DFT results

Formula, Theory, Work of separation W_sep [J/m^2], Shortest nearest-neighbor distance across the interface [Å], Interfacial dipole energy [eV]
FeP2 (010) on top of CuGaS2 (103), r²SCAN+rVV10, 0.983, 2.20, -0.143
PrBr3 (11-20) on top of YNiSb (100), r²SCAN+rVV10, 0.70, 2.48, 0.45